First-principles data

DFT-r2SCAN gives the Ti-Au-Ga compound TiAuGa (Cmcm) a formation energy relative to the convex hull of 69 meV per atom, a crystal binding energy relative to isolated atoms of 4.07 eV/atom, a Fermi-level density of states of 0.38 per eV per atom, a bare linear specific-heat coefficient γ_b of 2.64 mJ/(mol K²), a calculated density of 10.66 g/cm³ and an energy of formation including the spin-orbit interaction of -0.436 eV/atom.

DFT-r2SCAN gives B2 RuAl a linear CTE α_avg (300 K) of 7.667 10⁻⁶/K, a mode-averaged Grüneisen parameter at T = 300 K of 1.813, a heat capacity C_p at 300 K of 45.80 J/(mol K) and an absolute entropy at 298.15 K of 50.20 J/(mol K).

DFT-r2SCAN gives Ga2Te5 (I4/m) an absolute entropy at 298.15 K of 307.30 J/(mol K).

DFT-r2SCAN predicts that the V-Mo-Fe compound V₄Mo₃Fe (P4/mmm) has a formation energy relative to the convex hull of 23 meV per atom, a crystal binding energy relative to isolated atoms of 5.13 eV/atom, a Fermi-level density of states of 0.59 per eV per atom, a bare linear specific-heat coefficient γ_b of 11.12 mJ/(mol K²) and a calculated density of 8.15 g/cm³.

DFT-r2SCAN gives the Y-Co-Cu compound Y₃Co₈Cu (R3m) a formation energy relative to the convex hull of 100 meV per atom, a crystal binding energy relative to isolated atoms of 4.55 eV/atom, a Fermi-level density of states of 0.85 per eV per atom, a bare linear specific-heat coefficient γ_b of 24.1 mJ/(mol K²) and a calculated density of 7.60 g/cm³.

PBEsol+DMFT predicts that Ti₂CB (P3̄m1) has an electronic specific-heat coefficient γ of 3.052 mJ/(mol K²).

DFT-r2SCAN gives silver indium gallium sulfide (Ag₂InGaS₄) (I4̄) a S_vib(50 K) of 54.4 J/(mol K), a S_vib(100 K) of 119.2 J/(mol K), a S_vib(200 K) of 219.2 J/(mol K), a S_vib(298 K) of 289.6 J/(mol K), a S_vib(600 K) of 422.4 J/(mol K) and a S_vib(1000 K) of 523.2 J/(mol K).

r2SCAN+rVV10 gives a-Ti₂₉.₉La₄.₁O₆₆ (remark: a learned potential made the glass) a phonon contribution to the entropy at 300 K of 2.16 k_B per atom and a zero-point energy of 72.5 meV per atom.

PBEsol+DMFT gives NbGe₇C₈ (P3m1) (with the lattice vectors of NbSi₇C₈) an electronic specific-heat coefficient γ of 6.22 mJ/(mol K²).

DFT-r2SCAN predicts that strontium zirconium oxide (Sr₂Zr₃O₈) (C2/m) has a heat capacity C_v at 50 K of 42 J/(mol K), a heat capacity C_v at 100 K of 109 J/(mol K), a heat capacity C_v at 200 K of 207 J/(mol K), a heat capacity C_v at 298 K of 257 J/(mol K), a heat capacity C_v at 600 K of 304 J/(mol K) and a heat capacity C_v at 1000 K of 317 J/(mol K).

DFT-r2SCAN gives the Ba-Rh-Sn compound Ba₂RhSn₆ (P3̄m1) a formation energy relative to the convex hull of 56 meV per atom, a crystal binding energy relative to isolated atoms of 3.77 eV/atom, a Fermi-level density of states of 0.38 per eV per atom, a bare linear specific-heat coefficient γ_b of 8.01 mJ/(mol K²), a calculated density of 7.08 g/cm³ and an energy of formation including the spin-orbit interaction of -0.543 eV/atom.

DFT-r2SCAN predicts that Ni₇GeSi₂ (I4/mmm) has a formation energy relative to the convex hull of 83 meV per atom, a crystal binding energy relative to isolated atoms of 4.91 eV/atom, a Fermi-level density of states of 0.42 per eV per atom, a bare linear specific-heat coefficient γ_b of 9.8 mJ/(mol K²) and a calculated density of 7.68 g/cm³.